First-principles data

Formula; Symmetry; Case; Method; Remark; Theoretical electronic band gap Eg with SOC included [eV]
Y8AsP3Te4; R-3m; -; r2SCAN+rVV10; -; 0.00
La-Au compound La2Au3; Cmcm, No. 63; -; r²SCAN; -; 0.00
Li4PmTm3Te8 (lithium promethium thulium telluride); R-3m, No. 166; -; HSE; 4f levels left out; 1.26
SrCaSnN (strontium calcium tin nitride); Cmcm, No. 63; -; HSE; -; 0.00
In0.978B0.022As; F-43m, No. 216; substitutionally disordered alloy; HSE; -; 0.35
KCeNpS4 (potassium cerium neptunium sulfide); Imma, No. 74; -; r2SCAN+rVV10; -; 0.00
Ba-Ag-Sn-Bi compound Ba2Ag4SnBi3; P-4m2, No. 115; -; r2SCAN+rVV10; -; 0.00
Ta-Ga compound Ta5Ga; Cmmm, No. 65; -; r²SCAN; -; 0.00
Hf-Zn-Ga compound Hf2Zn3Ga; Pmm2, No. 25; -; r²SCAN; -; 0.00
Ta2NiB2 (tantalum nickel boride); P4/mbm, No. 127; -; r²SCAN; -; 0.00
Ta-Nb-Mo compound TaNbMo2; P4/mmm, No. 123; -; r²SCAN; -; 0.00
CuSbSe; Pnma, No. 62; -; r²SCAN; -; 0.00
RbK3Tl4Br8; R-3m; -; r2SCAN+rVV10; -; 3.31
AlTi2Te4 (aluminum titanium telluride); C2/m, No. 12; -; r²SCAN; -; 0.00
Gd-Pt compound GdPt3; Pm-3m, No. 221; -; r²SCAN; -; 0.00
HfTiAuN (hafnium titanium gold nitride); Cmcm, No. 63; -; r²SCAN; -; 0.00
YIr2GaSi (yttrium iridium gallium silicide); P4/nmm, No. 129; -; r²SCAN; -; 0.00
Ru-Ir-Cu compound RuIrCu; P4/nmm, No. 129; -; r²SCAN; -; 0.00
EuY2UN4 (europium yttrium uranium nitride); P2_1/m, No. 11; -; r²SCAN; -; 0.00
Hf3Mo3AsP2; P-62m, No. 189; -; r²SCAN; -; 0.00
Y-Ni-Sn compound YNiSn; Pnma, No. 62; -; r²SCAN; -; 0.00
Ti5P2Te4; R-3m; -; r2SCAN+rVV10; -; 0.00
Tm6IO12; R-3, No. 148; -; r²SCAN; 4f levels left out; 0.00
Zr-Ru-Pt compound Zr3Ru2Pt; P4/mmm, No. 123; -; r²SCAN; -; 0.00